{"compound": "Mn3AgAu", "space_group": "I4mm", "method": "r²SCAN", "unit-cell volume (10 atoms) [Å³]": 160.2}
{"compound": "tetragonal ordered Hf0.5Ti0.5O2", "space_group": "P-42_1m", "method": "PET-OMat-S (machine-learned potential)", "unit-cell volume [Å³]": 140.3, "number of atoms in the cell": 12, "volume per atom [Å³]": 11.69}
{"compound": "Fe3Co4As", "space_group": "Im-3m", "method": "PBE", "unit-cell volume (Z = 2) [Å³]": 188.2}
{"compound": "Mg2BiN", "space_group": "P63/mmc", "method": "r²SCAN", "unit-cell volume [Å³]": 140.6, "number of atoms in the cell": 8}